compound, symmetry, system, functional, direction-averaged surface stress (tensile positive) [N/m]
Hf6C5, C2/m, "(010) surface, ending in half a plane of Hf2C over Hf2C2", r2SCAN, 0.3